Formula & Space group & System & Functional & Result \\
\hline
tetragonal NaCaVF6 & P42nm & XPS V 2p3/2 signal & r2SCAN+U & binding energy from the valence band top 515.02 eV \\
Tl2CeBr5 & Pnma & Tl 4f7/2 core level & r2SCAN+U & binding energy from the valence band top 117.63 eV \\
cinnabar (HgS) & P3221 & S 2p3/2 core level & HSE06 & binding energy from the valence band top 160.25 eV \\
zinc-blende Ge0.5Si0.5 & F-43m & XPS Ge 3d5/2 signal & HSE06 & binding energy from the valence band top 28.70 eV \\
tetragonal Gd2Mo2O7 & I41/a & XPS Mo 3d5/2 signal & r2SCAN+U & binding energy from the valence band top 229.06 eV \\
tetragonal Hf3SiO8 & I-42m & XPS O 1s signal, reference: IrO2, in space group 136 & r²SCAN & binding energy from the valence band top 528.38 eV; binding energy shift -1.62 eV; initial state part of the shift -3.54 eV; screening part of the shift 1.92 eV \\
chalcopyrite CuBS2 & - & XPS Cu 2p signal, reference: copper, in space group 225 & r²SCAN & binding energy from the valence band top 932.61 eV; binding energy shift -0.09 eV; initial state part of the shift -1.10 eV; screening part of the shift 1.01 eV \\
ilmenite-type ZnTiO3 & R-3 & XPS Ti 2p signal, reference: titanium, in space group 194 & r²SCAN & binding energy from the valence band top 454.99 eV; binding energy shift 1.19 eV; initial state part of the shift -0.56 eV; screening part of the shift 1.75 eV \\
InVO4 & Cmcm & O 1s core level, reference: IrO2, in space group 136 & r²SCAN & binding energy from the valence band top 527.98 eV; binding energy shift -2.02 eV; initial state part of the shift -3.34 eV; screening part of the shift 1.32 eV \\
pyrochlore Gd2Ti2O7 & - & XPS O 1s signal, reference: IrO2, in space group 136 & r²SCAN & binding energy from the valence band top 527.68 eV; binding energy shift -2.32 eV; initial state part of the shift -3.46 eV; screening part of the shift 1.14 eV \\
CuAl3P2Se2 & P-4m2 & Al 2p core level, reference: aluminium, in space group 225 & r²SCAN & binding energy from the valence band top 73.71 eV; binding energy shift 1.01 eV; initial state part of the shift 0.20 eV; screening part of the shift 0.81 eV \\
monoclinic ZnBe2Se3 & Cc & XPS Zn 2p signal, reference: zinc, in space group 194 & r²SCAN & binding energy from the valence band top 1021.17 eV; binding energy shift -0.63 eV; initial state part of the shift -1.78 eV; screening part of the shift 1.15 eV \\
monoclinic ordered Zr0.5Ti0.5O2 & P2/c & XPS Zr 3d5/2 signal & HSE06 & binding energy from the valence band top 178.15 eV \\
hexagonal BN & P63/mmc & XPS N 1s signal, reference: TiN, in space group 225 & r²SCAN & binding energy from the valence band top 396.84 eV; binding energy shift -0.33 eV; initial state part of the shift -2.66 eV; screening part of the shift 2.34 eV \\
rhombohedral Lu2(CN2)3 & R-3c & XPS C 1s signal & HSE06 & binding energy from the valence band top 284.44 eV \\
monoclinic SrNi2S4 & P21/m & XPS Sr 3d5/2 signal & HSE06 & binding energy from the valence band top 131.61 eV \\
hexagonal K3TaF8 & P63mc & XPS K 2p3/2 signal & HSE06 & binding energy from the valence band top 289.05 eV \\
rhombohedral ordered Ga1.5Al0.5O3 & R-3 & XPS Al 2p signal, reference: aluminium, in space group 225 & r²SCAN & binding energy from the valence band top 71.88 eV; binding energy shift -0.82 eV; initial state part of the shift -3.06 eV; screening part of the shift 2.24 eV \\
cubic ordered Ga0.25Al0.75P & P-43m & XPS Al 2p signal, reference: aluminium, in space group 225 & r²SCAN & binding energy from the valence band top 72.40 eV; binding energy shift -0.30 eV; initial state part of the shift -1.10 eV; screening part of the shift 0.80 eV \\
monoclinic CaAl2O4 & P21/m & XPS Ca 2p3/2 signal & HSE06 & binding energy from the valence band top 342.92 eV \\
cubic ordered Cd0.75Zn0.25Se & P-43m & XPS Cd 3d5/2 signal & HSE06 & binding energy from the valence band top 401.74 eV \\
α-Ga4GeO8 & - & XPS Ga 2p signal, reference: gallium, in space group 64 & r²SCAN & binding energy from the valence band top 1115.52 eV; binding energy shift -0.88 eV; initial state part of the shift -3.13 eV; screening part of the shift 2.25 eV \\
monoclinic ordered Sc0.125Al0.875N & Cm & XPS Sc 2p signal, reference: scandium, in space group 194 & r²SCAN & binding energy from the valence band top 397.18 eV; binding energy shift -1.12 eV; initial state part of the shift -3.48 eV; screening part of the shift 2.36 eV \\
hexagonal LaTa7O19 & P-6c2 & XPS O 1s signal & HSE06 & binding energy from the valence band top 526.54 eV \\
cubic ordered ZnSe0.75S0.25 & P-43m & XPS Se 3d signal, reference: 2H-NbSe2, in space group 194 & r²SCAN & binding energy from the valence band top 53.39 eV; binding energy shift 0.29 eV; initial state part of the shift -0.53 eV; screening part of the shift 0.82 eV \\
HfO2 & Pca21 & O 1s core level, reference: IrO2, in space group 136 & r²SCAN & binding energy from the valence band top 528.06 eV; binding energy shift -1.94 eV; initial state part of the shift -3.61 eV; screening part of the shift 1.67 eV \\
rhombohedral GeAs2Te4 & R-3m & XPS As 3d5/2 signal & HSE06 & binding energy from the valence band top 41.48 eV \\
CdInPS & R3m & In 3d5/2 core level & HSE06 & binding energy from the valence band top 440.99 eV \\
3R-MoSe2 & - & XPS Se 3d signal, reference: 2H-NbSe2, in space group 194 & r²SCAN & binding energy from the valence band top 53.97 eV; binding energy shift 0.87 eV; initial state part of the shift 0.59 eV; screening part of the shift 0.27 eV \\
Zn2TeSe & P-4m2 & Te 3d core level, reference: NiTe2, in space group 164 & r²SCAN & binding energy from the valence band top 572.18 eV; binding energy shift -0.44 eV; initial state part of the shift -1.54 eV; screening part of the shift 1.10 eV \\
delafossite LaCuO2 & R-3m & XPS Cu 2p3/2 signal & HSE06 & binding energy from the valence band top 929.22 eV \\
karrooite (MgTi2O5) & Cmcm & XPS Mg 2p signal, reference: magnesium, in space group 194 & r²SCAN & binding energy from the valence band top 47.31 eV; binding energy shift -2.19 eV; initial state part of the shift -4.20 eV; screening part of the shift 2.02 eV \\